Simulation summary

Task: estimate the rev-vdW-DF2 result for hexagonal Pd2Ge in P-62m.
Answer: cell volume (Z = 3) 136.0 Å³

Q: What does DFT (PBEsol) give for C3Lu2N6 in R32?
A: The cell volume (hexagonal axes, Z = 3) is 495.4 Å³.

Q: What does r2SCAN meta-GGA give for La2ScSn2 in Immm?
A: The cell volume (Z = 2) is 307.7 Å³ and the volume per atom is 30.77 Å³.

Q: What does PET-MAD-S 1.6 (machine-learned potential) give for willemite-II trisilicon tetranitride in I-43d?
A: The cell volume is 267.7 Å³ and the number of atoms in the cell is 28.

Task: estimate the CHGNet 0.3.0+D3(BJ) (machine-learned potential) result for beta-oxygen (O) (remark: doubtful: it relaxed to a cell whose proportions differ from the given one's by over 8%).
Answer: cell volume (hexagonal axes, 6 atoms) 126.0 Å³

Task: estimate the DFT (PBEsol) result for AlGaO3 in R3c.
Answer: cell volume (hexagonal axes) 273.4 Å³ and number of atoms in the cell 30

Q: What does r2SCAN+D4 give for 1:2 ordered perovskite barium magnesium tantalum oxide?
A: The cell volume is 204.3 Å³ and the number of atoms in the cell is 15.

Q: What does optB86b-vdW give for LuTiO3I in C2/m?
A: The cell volume is 445.7 Å³, the number of atoms in the cell is 24 and the volume per atom is 18.57 Å³.

Task: estimate the TM result for sodalite-type C4A3.
Answer: cell volume (46 atoms) 685.4 Å³ and volume per atom 14.90 Å³

Task: estimate the DFT (PBEsol) result for As2NbP2Ta in Pm.
Answer: cell volume 199.5 Å³ and number of formula units Z 2

Q: What does DFT (PBEsol) give for As2CsHg4Rb in Pmm2?
A: The cell volume is 256.0 Å³ and the number of formula units Z is 1.

Task: estimate the HSE06 hybrid DFT result for ScTaZn4 in P63mc.
Answer: cell volume 190.8 Å³, number of atoms in the cell 12 and volume per atom 15.90 Å³

Q: What does r2SCAN+rVV10 give for hexagonal boron nitride?
A: The cell volume (4 atoms) is 35.34 Å³.

Q: What does DFT (PBEsol) give for Fe3C-type Pd3Si?
A: The cell volume (16 atoms) is 227.0 Å³.

Task: estimate the r2SCAN meta-GGA result for Sc4Ge2N in I4/mmm.
Answer: cell volume (Z = 2) 255.8 Å³

Task: estimate the r2SCAN+rVV10 result for Br2H2Si in Fdd2.
Answer: cell volume (40 atoms) 915.2 Å³